With HSE06 + spin-orbit coupling, we obtain for mobile holes (h⁺) in CaF8HfLi2 [I-4] (remark: The holes are so heavy that they may hop rather than move in bands, which the calculation assumes) a S (600 K, doping 1e+18 cm⁻³) of 880 μV/K, a S (600 K, doping 1e+19 cm⁻³) of 681 μV/K, a S (600 K, doping 1e+20 cm⁻³) of 483 μV/K and a S (600 K, doping 1e+21 cm⁻³) of 283 μV/K.

Calculations on n-type carriers in NaCl-type BiSc with HSE06 + spin-orbit coupling yield a S (600 K, doping 1e+18 cm⁻³) of -10 μV/K, a S (600 K, doping 1e+19 cm⁻³) of -10 μV/K, a S (600 K, doping 1e+20 cm⁻³) of -11 μV/K and a S (600 K, doping 1e+21 cm⁻³) of -11 μV/K.

With r2SCAN + spin-orbit coupling, we obtain for mobile holes (h⁺) in BNa3S3 [C2/c] a S (600 K, doping 1e+18 cm⁻³) of 788 μV/K, a S (600 K, doping 1e+19 cm⁻³) of 590 μV/K, a S (600 K, doping 1e+20 cm⁻³) of 392 μV/K and a S (600 K, doping 1e+21 cm⁻³) of 196 μV/K.

With HSE06 + spin-orbit coupling, we obtain for mobile holes (h⁺) in BRh3Zr [Pm-3m] a S (600 K, doping 1e+18 cm⁻³) of -12 μV/K, a S (600 K, doping 1e+19 cm⁻³) of -9 μV/K, a S (600 K, doping 1e+20 cm⁻³) of 29 μV/K and a S (600 K, doping 1e+21 cm⁻³) of 89 μV/K.